First-principles data

## CuZn2AlS4 in I-42m, Zn vacancy
r2SCAN with HSE06 band edges results
remark: further charges may be stable
number of unpaired spins in charge state 0: 2
number of unpaired spins in charge state -1: 1
number of unpaired spins in charge state -2: 0.00

## ScMgHf in P4/nmm
r2SCAN results
CIE 1976 lightness: 83
colour parameter a*: -1
CIE 1976 b* coordinate: 9
CIELAB chroma: 9

## TeSO5 in P-1
r2SCAN with spin–orbit coupling results
hole-band spin splitting: 0.00 meV
valence-band spin-splitting strength αv: 0.00 eV Å
energy separation of the spin-split conduction bands: 0.00 meV
spin-splitting coefficient α for conduction electrons: 0.00 eV Å

## Ca₂FeReO₆ in P2₁/c
r2SCAN+U results
formation energy relative to the convex hull: 0.0 meV per atom
calculated density: 5.96 g/cm^3
DFT+SOC formation energy: -2.482 eV/atom

## TlZrF5 in P21/c, electrons
HSE06 with spin–orbit coupling results
S (900 K, doping 1e+18 cm⁻³): -730 uV/K
S (900 K, doping 1e+19 cm⁻³): -531 uV/K
S (900 K, doping 1e+20 cm⁻³): -334 uV/K
S (900 K, doping 1e+21 cm⁻³): -144 uV/K

## Zr3V4Fe2 in P-1
r2SCAN results
elastic stiffness constant C11: 188 GPa
elastic stiffness constant C12: 88.8 GPa
elastic stiffness constant C13: 81.0 GPa
elastic stiffness constant C22: 190 GPa
elastic stiffness constant C23: 79.4 GPa
elastic stiffness constant C33: 206 GPa

## LaIrSb in Pnma
r2SCAN results
absorption cross section per unit volume of a small sphere in water from 400 to 700 nm: 14 μm²/μm³
absorption cross section per unit volume of a small sphere in water from 700 to 1350 nm: 7.2 μm²/μm³

## CsBrF₂ in R3̄m, (0001) in-plane biaxial strain of +0.75%
AM05 results
calculated E_gap: 3.2 eV